Computed values

| formula | symmetry | functional | result |
|---|---|---|---|
| Ti5Ge3 | #193 | LDA | conventional cell volume 243.5 Å³; number of atoms in the cell 16 |
| GaAcGe | #74 | GGA-PBEsol | cell volume (Z = 4) 298.3 Å³ |
| Mg5Al6O14 | R3 | r²SCAN | unit cell volume (hexagonal axes) 690.0 Å³; number of formula units Z 3; volume per atom 9.200 Å³ |
| brookite TiO2 | #61 | CHGNet 0.3.0 (machine-learned potential) | unit-cell volume (Z = 8) 265.1 Å³ |
| ZnCdMg2Se4 | #121 | HSE | cell volume V 418.2 Å³; number of formula units Z 2 |
| Sn2GeSeTe2 | #156 | PET-OMAD-S (machine-learned potential) | volume of the unit cell 166.6 Å³; number of formula units Z 1 |
| NiPd3PtFe5 | #99 | SevenNet-l3i5 (machine-learned potential) | unit cell volume (10 atoms) 135.8 Å³ |
| Al4CuNi2Pt | #99 | HSE | volume of the conventional unit cell (8 atoms) 102.4 Å³ |
| TaLi2AsO6 | #146 | GGA-PBEsol | volume of the unit cell (hexagonal axes) 287.4 Å³; number of atoms in the cell 30 |
| Sn3GeS4Se2Te2 | #8 | rev-vdW-DF2 | cell volume 623.0 Å³; number of atoms in the cell 24 |
| Al3PAs2 | #119 | r²SCAN | unit-cell volume (12 atoms) 264.4 Å³; volume per atom 22.04 Å³ |
| InLi2Cl3 | #71 | MACE-MPA-0 (machine-learned potential) | cell volume (Z = 2) 276.8 Å³ |